Computed values

formula  symmetry  case  method  remark  result
As22Ba13Si6Sn8  #121  -  r²SCAN+rVV10  -  distance between the nearest silicon and arsenic atoms 2.35 Å; distance between the nearest tin and arsenic atoms 2.72 Å; distance between the nearest barium and arsenic atoms 3.23 Å
chromium monoboride (CrB)  #63  [100]–[010] shear strain: +2.4%  PBEsol  -  min. optical phonon freq. at Γ (imag. as negative) 285.0 cm^-1
Rb4OsN3 (rubidium osmium nitride)  #2  -  r²SCAN+rVV10  -  electron effective mass m* 1.10 mₑ
Cs2AgNpI6 (cesium silver neptunium iodide)  #164  -  r²SCAN+rVV10  -  on-site magnetic moment m_Np 3.82 Bohr magnetons
anatase (titanium(IV) oxide)  -  O-site N adjacent to O-site F  HSE06  -  Eb (positive = bound) for (F_O-N_O)^{×} from F_O^{•} + N_O′ 0.12 eV
CeSmN2 (cerium samarium nitride)  #166  -  r2SCAN  -  formation enthalpy -1.73 eV/atom
CaInVF6  P312  -  HSE06  -  computed band-gap energy 3.24 eV
KInTe2  I4/mcm  at 300 K  r²SCAN+rVV10  -  cutoff frequency for 50% of the phonon heat transport 34 cm^-1; cutoff frequency for 90% of the phonon heat transport 96 cm^-1
double perovskite La2NiO6Ti  -  -  r²SCAN+U  -  modulus of rigidity 81.7 GPa; modulus of elasticity 211 GPa; Poisson's ratio σ 0.29; ρ 6.55 g/cc; bulk modulus under hydrostatic loading 167 GPa; A^U 0.10
intermetallic Fe6Co4NiPt  #12  -  r2SCAN  doubtful: it relaxed to a cell whose proportions differ from the given one's by over 8%  atomic volume 11.9 Å³/atom
intermetallic Ca2Mg12Pt7  #174  -  r2SCAN  -  formation enthalpy -0.76 eV/atom
intermetallic Y2CuZn  #123  -  r2SCAN  -  distance between the nearest yttrium and copper atoms 3.01 Å; distance between the nearest yttrium and zinc atoms 3.07 Å
intermetallic Ta3Nb8Pt2  #2  -  r2SCAN  -  atomic volume 17.4 Å³/atom
AuAgIn3Sn  Pmm2  at 3 GPa  PBEsol  -  min. optical phonon freq. at Γ (imag. as negative) 51.53 cm^-1
Sc6PdIn2  P-62m  -  r2SCAN  -  computed band-gap energy 0.00 eV
MnScAlS4 (manganese scandium aluminum sulfide)  #74  -  r2SCAN  -  C11 141 GPa; C12 48.3 GPa; C13 66.5 GPa; C22 148 GPa; C23 64.0 GPa; C33 122 GPa
intermetallic Y4InSn3  #25  -  r2SCAN  -  mean Bader atomic volume of yttrium 18.5 Å^3; mean Bader atomic volume of indium 35.4 Å^3; mean Bader atomic volume of tin 37.5 Å^3
Fe4Be21B3  R-3m  -  r2SCAN  the magnetic order is undecided  maximum local magnetic moment 2.45 Bohr magnetons; Js 0.19 T; Fermi-level spin polarization magnitude 42 %; lowest energy among non-FM spin configurations, referenced to FM 0.0 meV per magnetic atom
ordered Mg0.75Zn0.25O  #6  -  PBEsol  -  formation enthalpy -2.36 eV/atom
HS2IO8  P21/c  -  HSE06  -  computed band-gap energy 4.34 eV
Y3NiZn3Ge2 (yttrium nickel zinc germanide)  #189  (10-10) surface, top layer Y, then Ge  r2SCAN  -  surface relaxation Δz of the outer Y atoms (relative to the slab center, outward positive) -0.07 Å
YCrB4  Pbam  (100) surface, ending in B (out of YCrB2) over B, YCrB (out of YCrB2) and B  r2SCAN  -  directionally averaged tensile surface stress 1.0 N/m
ScCuGe (scandium copper germanide)  #189  free carriers (electrons)  r²SCAN + SOC  The undoped crystal's own electrons and holes change the coefficient by 10 μV/K or more up to 10²¹ per cm³ at 300 K, up to 10²¹ at 600 K and up to 10²¹ at 900 K, and the second set's often at heavier doping and lower temperature too. Those values hang on the overlap, and on giving electrons and holes the same relaxation time. r2SCAN can close a real gap. HSE06 gives these bands no gap  maximum power factor divided by relaxation time at room temperature 1.2 ×10¹⁰ W/(m K² s); maximum power factor divided by relaxation time at 600 K 1.7 ×10¹⁰ W/(m K² s); maximum power factor divided by relaxation time at 900 K 1.9 ×10¹⁰ W/(m K² s)
Zr2AuZn6  P-3m1  -  r2SCAN  -  interband ε2 at 3 eV 14; interband ε2 at 5 eV 9.5